Calculated properties

When Ga on Sn's site in Sn(IO3)4 (P-1) (in equilibrium with the phases into which the crystal would decompose) is calculated with r2SCAN+rVV10 with HSE06 band edges, the defect formation energy E^f for a mid-gap Fermi level is 0.15 eV.
When Ru vacancy in beta-RuP4 (P-1) (site 2i at 0.06 0.63 0.33, in the growth that favours it most) is calculated with r2SCAN with HSE06 band edges (remark: further charges may be stable), the defect formation energy E^f for a mid-gap Fermi level is 1.71 eV.
We ran r2SCAN with HSE06 band edges on a carbon-on-oxygen substitution in Ga3N3OZn (#1) (site 1a at 0.16 0.83 0.45, in equilibrium with the phases into which the crystal would decompose) (remark: further charges may be stable) and found that its defect formation energy E^f for a mid-gap Fermi level is 3.85 eV.
When As on Ge's site in Ge7Si9 (Pm) (site 1b at 0.38 0.5 1.0, in the growth that favours it most) is calculated with r2SCAN with HSE06 band edges (remark: further charges may be stable), the defect formation energy E^f for a mid-gap Fermi level is 0.53 eV.
We ran r2SCAN with HSE06 band edges on an oxygen-on-selenium antisite defect in BiCuOSe (#129) (in the growth that favours it most) and found that its defect formation energy E^f for a mid-gap Fermi level is 0.99 eV.
When a fluorine-on-oxygen substitution in OS2Y2 (#14) (in the growth that favours it most) is calculated with r2SCAN with HSE06 band edges (remark: further charges may be stable), the defect formation energy E^f for a mid-gap Fermi level is -0.45 eV.
We ran r2SCAN with HSE06 band edges on a lithium-on-beryllium substitution in BeS5Zn4 (#119) (in the growth that favours it most) (remark: further charges may be stable) and found that its defect formation energy E^f for a mid-gap Fermi level is -0.69 eV.
We ran r2SCAN with HSE06 band edges on an indium interstitial in calcite-type BInO3 (#167) (in the growth that favours it most) (remark: further charges may be stable) and found that its defect formation energy E^f for a mid-gap Fermi level is 3.36 eV.
We ran r2SCAN with HSE06 band edges on P on Al's site in Ca3Al2P4 (C2/c) (in the growth that favours it most) (remark: further charges may be stable) and found that its defect formation energy E^f for a mid-gap Fermi level is 1.57 eV.
We ran r2SCAN+rVV10 with HSE06 band edges on a selenium-on-indium antisite defect in In2Se4Sr (#70) (site 32h at 0.09 0.0 0.95, in the growth that favours it most) (remark: further charges may be stable) and found that its defect formation energy E^f for a mid-gap Fermi level is 1.33 eV.
We ran r2SCAN with HSE06 band edges on an oxygen-on-carbon substitution in B4C (#8) (site 2a at 0.57 0 0.92, in the growth that favours it most) (remark: further charges may be stable) and found that its defect formation energy E^f for a mid-gap Fermi level is 2.70 eV.
When a strontium-on-silver substitution in maricite-type AgMgO4V (in equilibrium with the phases into which the crystal would decompose) is calculated with r2SCAN with HSE06 band edges (remark: further charges may be stable), the defect formation energy E^f for a mid-gap Fermi level is 1.47 eV.